At the r²SCAN level, Cr1 Mo2 N6 W3 [#146] shows a conventional cell volume (hexagonal axes, 36 atoms) of 350.1 Å³ and a volume per atom of 9.726 Å³. At the r²SCAN level, Cr2 Mn1 Se6 V1 [#148] shows a conventional cell volume (hexagonal axes) of 629.4 Å³, a number of formula units Z of 3 and a volume per atom of 20.98 Å³. According to LDA, Rb2 S2 Te1 [#36] has a conventional cell volume of 583.9 Å³, a number of atoms in the cell of 20 and a volume per atom of 29.19 Å³. According to PBEsol, Au2 Be1 Br1 I3 [#8] has a conventional cell volume of 441.9 Å³ and a number of atoms in the cell of 14. At the PBE level, wurtzite AlSb [P63mc] shows a conventional cell volume (4 atoms) of 120.3 Å³. According to PBEsol, ordered GaAs0.25Sb0.75 [#215] has a conventional cell volume of 216.2 Å³ and a number of atoms in the cell of 8. At the PBEsol level, C3 Si3 Sn2 [#38] shows a conventional cell volume (Z = 2) of 240.1 Å³. According to r²SCAN, tausonite (strontium titanium trioxide) has a conventional cell volume (Z = 1) of 59.65 Å³. At the SevenNet-l3i5 (machine-learned potential) level, Al2 O6 Pb1 Zn1 [#187] shows a conventional cell volume (10 atoms) of 119.1 Å³ and a volume per atom of 11.91 Å³. At the PBEsol level, Co3 Fe3 Mn1 [#42] shows a conventional cell volume (28 atoms) of 303.9 Å³. According to r²SCAN, ordered Ba0.5Ca0.5LaOF3 [#51] has a conventional cell volume (24 atoms) of 390.5 Å³ and a volume per atom of 16.27 Å³. According to LDA, Mg5 S1 Se5 Zn1 [#146] has a conventional cell volume (hexagonal axes) of 881.3 Å³, a number of formula units Z of 3 and a volume per atom of 24.48 Å³.